When Al on Zn's site in ZnInGeAs3 (Cm) is calculated with hybrid DFT (HSE06) (remark: further charges may be stable), the (0/+) CTL above the VBM is 0.30 eV and the (0/+) CTL below the CBM is 0.00 eV.

When Sb at the Sn position (Sb_Sn) in Ag₂SnSe₂S (No. 36) is calculated with hybrid DFT (HSE06) (remark: further charges may be stable), the (-/+) CTL above the VBM is 0.35 eV and the (-/+) CTL below the CBM is 0.46 eV.

We ran r2SCAN with HSE06 band edges on Si on B's site in NaBS2O8 (P2/c) and found that its (-/+) CTL above the VBM is 4.59 eV and its (-/+) CTL below the CBM is 3.65 eV.

When Bi on Si's site next to Zn on Si's site in diamond cubic Si (Fd-3m) is calculated with DFT (r2SCAN), the (-/0) CTL above the VBM is 0.16 eV.

When Mg at the Al position (Mg_Al) in beta-GaAlO₃ is calculated with r2SCAN with HSE06 band edges (remark: further charges may be stable), the (-/0) CTL above the VBM is 1.30 eV and the (-/0) CTL below the CBM is 3.84 eV.

We ran hybrid DFT (HSE06) on a N antisite on the In site (N_In) in zinc-blende InN and found that its (+/2+) CTL above the VBM is 0.45 eV, its (+/2+) CTL below the CBM is 0.02 eV, its (0/+) CTL above the VBM is 0.47 eV and its (0/+) CTL below the CBM is 0.00 eV.

We ran hybrid DFT (HSE06) on Zr on Lu's site in Lu2WO6 (P2/c) (site 4g at 0.3 0.32 0.92) (remark: further charges may be stable) and found that its (0/+) CTL above the VBM is 3.91 eV and its (0/+) CTL below the CBM is 0.80 eV.

When a Te–vacancy defect pair (Te_As–Va_As) in AlAs is calculated with DFT (r2SCAN) (remark: the host may rearrange around Te_As–v_As(-1); Te_As–v_As can rearrange into a lower defect), the (-/0) CTL above the VBM is 1.48 eV.